DFT results

[DFT (r2SCAN)] orthorhombic Pt3Si2 [No. 63]: reflectance at 450 nm = 47 %, reflectance at 550 nm = 49 %, reflectance at 633 nm = 54 %, reflectance at 650 nm = 55 %
[DFT (r2SCAN)] tetragonal YNiZnGa2 [No. 119]: reflectance at 450 nm = 45 %, reflectance at 550 nm = 39 %, reflectance at 633 nm = 45 %, reflectance at 650 nm = 47 %
[r²SCAN+rVV10] triclinic AuIBr [No. 2]: reflectance at 450 nm = 18 %, reflectance at 550 nm = 29 %, reflectance at 633 nm = 28 %, reflectance at 650 nm = 28 %
[DFT (r2SCAN)] LaAuIn2 [Cmcm]: reflectance at 450 nm = 57 %, reflectance at 550 nm = 59 %, reflectance at 633 nm = 59 %, reflectance at 650 nm = 59 %
[DFT (r2SCAN)] cubic ordered Mg0.5Zn0.5Au [No. 225]: reflectance at 450 nm = 84 %, reflectance at 550 nm = 80 %, reflectance at 633 nm = 71 %, reflectance at 650 nm = 71 %
[DFT (r2SCAN)] Li8CdGa2 [R-3m]: reflectance at 450 nm = 22 %, reflectance at 550 nm = 83 %, reflectance at 633 nm = 85 %, reflectance at 650 nm = 85 %
[DFT (r2SCAN)] tetragonal Ca2ScMgO [No. 123]: reflectance at 450 nm = 36 %, reflectance at 550 nm = 43 %, reflectance at 633 nm = 44 %, reflectance at 650 nm = 45 %
[DFT (r2SCAN)] tetragonal Mg3Rh2Cu [No. 123]: reflectance at 450 nm = 57 %, reflectance at 550 nm = 63 %, reflectance at 633 nm = 66 %, reflectance at 650 nm = 66 %
[DFT (r2SCAN)] cubic La6Mg2N [No. 225]: reflectance at 450 nm = 49 %, reflectance at 550 nm = 63 %, reflectance at 633 nm = 64 %, reflectance at 650 nm = 66 %
[DFT (r2SCAN)] tetragonal CaZn2Ge2 [No. 129]: reflectance at 450 nm = 57 %, reflectance at 550 nm = 49 %, reflectance at 633 nm = 47 %, reflectance at 650 nm = 47 %
[DFT (r2SCAN)] orthorhombic Sc6Ir5In [No. 71]: reflectance at 450 nm = 30 %, reflectance at 550 nm = 43 %, reflectance at 633 nm = 57 %, reflectance at 650 nm = 60 %
[DFT (r2SCAN)] tetragonal SmB2C2 [No. 127]: reflectance at 450 nm = 21 %, reflectance at 550 nm = 21 %, reflectance at 633 nm = 35 %, reflectance at 650 nm = 39 %
[DFT (r2SCAN)] rhombohedral Sc2GeP [No. 166]: reflectance at 450 nm = 43 %, reflectance at 550 nm = 44 %, reflectance at 633 nm = 49 %, reflectance at 650 nm = 46 %
[DFT (r2SCAN)] orthorhombic Ag2Au4Al [No. 65]: reflectance at 450 nm = 73 %, reflectance at 550 nm = 83 %, reflectance at 633 nm = 82 %, reflectance at 650 nm = 82 %
[DFT (r2SCAN)] cubic Mn2NiAl [No. 216]: reflectance at 450 nm = 46 %, reflectance at 550 nm = 44 %, reflectance at 633 nm = 44 %, reflectance at 650 nm = 44 %
[DFT (r2SCAN)] rhombohedral LaMnPt2 [No. 166]: reflectance at 450 nm = 50 %, reflectance at 550 nm = 50 %, reflectance at 633 nm = 51 %, reflectance at 650 nm = 52 %
[DFT (r2SCAN)] orthorhombic ScIr2Ga3 [No. 63]: reflectance at 450 nm = 47 %, reflectance at 550 nm = 53 %, reflectance at 633 nm = 56 %, reflectance at 650 nm = 56 %
[DFT (r2SCAN)] Au [R-3m]: reflectance at 450 nm = 42 %, reflectance at 550 nm = 47 %, reflectance at 633 nm = 92 %, reflectance at 650 nm = 94 %
[DFT (r2SCAN)] SrAl3 [P63/mmc]: reflectance at 450 nm = 60 %, reflectance at 550 nm = 56 %, reflectance at 633 nm = 60 %, reflectance at 650 nm = 59 %
[r²SCAN+rVV10] CeTe [Fm-3m]: reflectance at 450 nm = 13 %, reflectance at 550 nm = 20 %, reflectance at 633 nm = 45 %, reflectance at 650 nm = 49 %
[r²SCAN+rVV10] BaRh4Sb12 [Im-3]: reflectance at 450 nm = 58 %, reflectance at 550 nm = 54 %, reflectance at 633 nm = 55 %, reflectance at 650 nm = 55 %
[DFT (r2SCAN)] orthorhombic SrGa4Al2 [No. 71]: reflectance at 450 nm = 62 %, reflectance at 550 nm = 65 %, reflectance at 633 nm = 63 %, reflectance at 650 nm = 62 %
[DFT (r2SCAN)] hexagonal YZn5 [No. 191]: reflectance at 450 nm = 54 %, reflectance at 550 nm = 55 %, reflectance at 633 nm = 54 %, reflectance at 650 nm = 54 %
[DFT (r2SCAN)] orthorhombic Cu6Zn5Ga [No. 65]: reflectance at 450 nm = 52 %, reflectance at 550 nm = 45 %, reflectance at 633 nm = 76 %, reflectance at 650 nm = 82 %